- LaPtGa3 in I-4m2: r²SCAN density of states at the Fermi energy including spin-orbit interaction 0.40 per eV per atom
- Ag₃Cd₃Ga₁₁Te₂₀ in R3: r2SCAN+rVV10 B0 29 GPa
- Ca2MgN2 in C2/m, on the lattice of Ca2MnN2: MACE-MPA-0 (machine-learned potential) (remark: without LO-TO splitting) highest optical phonon frequency at Γ 700 cm^-1
- copper germanium selenide in Cmc2₁: r²SCAN shear elastic modulus 29.4 GPa, E-modulus 77.0 GPa, Poisson's ratio 0.31, density ρ 5.60 g cm⁻³, B 67.0 GPa, A^U 0.33 [experiment: Cu2GeSe3 (tetragonal): density = 5.63 g/cm³ (calculated from X-ray cell)]
- Rh₃ReAs₄ in Pm: MS-B86bl electronic density of states near the Fermi level (within about 0.2 eV) 0.526 states/eV per atom
- CuNbO3 in P21/c, holes: HSE06+SOC Seebeck coefficient (1e+18 cm⁻³ doping, 900 K) 820 uV/K, Seebeck coefficient (1e+19 cm⁻³ doping, 900 K) 622 uV/K, Seebeck coefficient (1e+20 cm⁻³ doping, 900 K) 423 uV/K, Seebeck coefficient (1e+21 cm⁻³ doping, 900 K) 226 uV/K
- SrPd4As2 in Cmmm: r²SCAN Sr-site Vzz -3.80 ×10²¹ V/m², asymmetry parameter of the electric field gradient at Sr 0.10, absolute value of eQV_zz/h at the strontium nucleus 28.0 MHz, highest nuclear quadrupole resonance frequency of strontium 4.66 MHz, As-site Vzz 15.3 ×10²¹ V/m², asymmetry parameter of the electric field gradient at As 0.17
- Ag2HgSiTe2Se2 in C2, holes: HSE06+SOC Seebeck coefficient (1e+18 cm⁻³ doping, 300 K) 408 uV/K, Seebeck coefficient (1e+19 cm⁻³ doping, 300 K) 222 uV/K, Seebeck coefficient (1e+20 cm⁻³ doping, 300 K) 114 uV/K, Seebeck coefficient (1e+21 cm⁻³ doping, 300 K) 65 uV/K
- NaErO₂ in C2/c, magnesium at the erbium position, at (0, 0.31, 0.25) on a 4e lattice site: r2SCAN with HSE06 band edges (remark: further charges may be stable; 4f levels left out) (0/-1) acceptor level above the valence band 1.18 eV, (0/-1) acceptor level below the conduction band 4.69 eV
- Cs2Pd(N3)4 in P21/c, Cs vacancy, in equilibrium with the phases into which the crystal would decompose: r2SCAN with HSE06 band edges (remark: further charges may be stable) E_form at the VBM (q = 0) 3.51 eV, E_form at the VBM (q = -1) 4.61 eV
- HfWO4 in P-1: r²SCAN density ρ 10.21 g cm⁻³, energy relative to competing phases 111 meV per atom, cohesive energy of the solid 7.13 eV/atom
- Pm5Re2O12 in C2/m: r²SCAN V/N 14.2 Å³ per atom